r2SCAN+rVV10 with HSE06 band edges gives the cubic ZnTe(110)/chalcopyrite-type ZnSnSb₂(110) interface (remark: not checked against measurements) a valence band offset of the film with respect to the substrate of -0.75 eV and a conduction band offset of the film with respect to the substrate of 0.92 eV.

r2SCAN+rVV10 with HSE06 band edges predicts that the sillenite-type Bi₁₂SiO₂₀(110)/t-ZrO₂(100) interface has a valence band offset of the film with respect to the substrate of 0.507 eV and a conduction band offset of the film with respect to the substrate of -1.81 eV.

r2SCAN+rVV10 with HSE06 band edges gives the tetragonal PbTiO₃(210)/cubic SrS(100) interface a valence band offset of the film with respect to the substrate of -0.34 eV and a conduction band offset of the film with respect to the substrate of -0.90 eV.

r2SCAN+rVV10 with HSE06 band edges predicts that P-3m1 HfS2(0001) on F-43m GaSb(110) has a valence band offset of the film with respect to the substrate of -1.39 eV and a conduction band offset of the film with respect to the substrate of -0.16 eV.

r2SCAN+rVV10 with HSE06 band edges predicts that P4/nmm LaCuOSe(100) on F-43m YNiSb(110) has a valence band offset of the film with respect to the substrate of -1.35 eV and a conduction band offset of the film with respect to the substrate of 0.876 eV.

r2SCAN+rVV10 with HSE06 band edges gives the β-Zr₂N₂S(0001)/rhombohedral KTbS₂(0001) interface (remark: 4f levels left out) a valence band offset of the film with respect to the substrate of -1.21 eV and a conduction band offset of the film with respect to the substrate of -2.92 eV.

r2SCAN+rVV10 with HSE06 band edges gives the rhombohedral CdCN₂(011̄2)/hexagonal WSe₂(0001) interface a valence band offset of the film with respect to the substrate of -0.482 eV and a conduction band offset of the film with respect to the substrate of 1.70 eV.

HSE06 gives the cubic GaSb(110)/chalcopyrite AgAlTe₂(110) interface (remark: not checked against measurements) a valence band offset of the film with respect to the substrate of 0.82 eV and a conduction band offset of the film with respect to the substrate of -0.49 eV.

r2SCAN+rVV10 with HSE06 band edges gives Fm-3m Cs2TeCl6(111) on P42/nmc HfO2(101) a valence band offset of the film with respect to the substrate of 0.925 eV and a conduction band offset of the film with respect to the substrate of -2.19 eV.

r2SCAN+rVV10 gives the cubic Ge(110)/tetragonal Si₃Ge(112) [diamond structure (110)] interface (remark: not checked against measurements) a valence band offset of the film with respect to the substrate of 0.52 eV and a conduction band offset of the film with respect to the substrate of 0.43 eV.

r2SCAN+rVV10 with HSE06 band edges predicts that Ibam SiS2(010) on P4mm BaTiO3(100) has a valence band offset of the film with respect to the substrate of -0.52 eV and a conduction band offset of the film with respect to the substrate of 0.08 eV.

r2SCAN+rVV10 with HSE06 band edges gives Pnma Sb2Se3(100) on P-4m2 Ga2AsP(100) [zincblende (110)] a valence band offset of the film with respect to the substrate of -0.714 eV and a conduction band offset of the film with respect to the substrate of -1.13 eV.

r2SCAN+rVV10 with HSE06 band edges predicts that the hexagonal CdS(101̄0)/TiO₂(110) [P4₂/mnm] interface has a valence band offset of the film with respect to the substrate of 1.40 eV and a conduction band offset of the film with respect to the substrate of 0.22 eV.

r2SCAN+rVV10 with HSE06 band edges predicts that Cmcm La3TaO7(110) on P21/m PbTi3O7(001) has a valence band offset of the film with respect to the substrate of -0.31 eV and a conduction band offset of the film with respect to the substrate of 1.33 eV.

r2SCAN+rVV10 with HSE06 band edges gives the hexagonal GaS(0001)/rhombohedral RbTbS₂(0001) interface (remark: 4f levels left out) a valence band offset of the film with respect to the substrate of -1.83 eV and a conduction band offset of the film with respect to the substrate of -2.68 eV.

r2SCAN+rVV10 with HSE06 band edges predicts that the eulytine-type Bi₄Ge₃O₁₂(110)/trigonal SrMg₂N₂(101̄1) interface has a valence band offset of the film with respect to the substrate of -1.96 eV.

r2SCAN+rVV10 with HSE06 band edges gives the rhombohedral BiI₃(0001)/trigonal BaMg₂P₂(0001) interface a valence band offset of the film with respect to the substrate of -2.41 eV and a conduction band offset of the film with respect to the substrate of -2.16 eV.

r2SCAN+rVV10 with HSE06 band edges gives the tetragonal BaTiO₃(100)/cubic PbS(110) interface a valence band offset of the film with respect to the substrate of -2.55 eV.

r2SCAN+rVV10 with HSE06 band edges predicts that the tetragonal GeO₂(110)/cubic ZrO₂(110) interface has a valence band offset of the film with respect to the substrate of 0.191 eV and a conduction band offset of the film with respect to the substrate of -1.05 eV.

r2SCAN+rVV10 with HSE06 band edges gives F-43m AlAs(110) on R32 Ga7Te10(01-12) a valence band offset of the film with respect to the substrate of -0.65 eV and a conduction band offset of the film with respect to the substrate of -0.16 eV.

r2SCAN+rVV10 with HSE06 band edges gives the SiO₂(110) [I4̄2d]/α-GaF₃(011̄2) interface, fit 2 a valence band offset of the film with respect to the substrate of 1.77 eV and a conduction band offset of the film with respect to the substrate of 1.83 eV.

r2SCAN+rVV10 with HSE06 band edges gives R3m MoS2(0001) on P-31m SrSb2O6(11-20) a valence band offset of the film with respect to the substrate of 3.23 eV and a conduction band offset of the film with respect to the substrate of -0.22 eV.

r2SCAN+rVV10 with HSE06 band edges predicts that the rhombohedral NaHF₂(011̄2)/InSe(0001) [P6₃/mmc] interface has a valence band offset of the film with respect to the substrate of -4.21 eV and a conduction band offset of the film with respect to the substrate of 4.08 eV.

r2SCAN+rVV10 with HSE06 band edges predicts that the cubic PbSe(100)/monoclinic As₂Te₃(201) interface, fit 2 has a valence band offset of the film with respect to the substrate of 0.429 eV and a conduction band offset of the film with respect to the substrate of 0.0749 eV.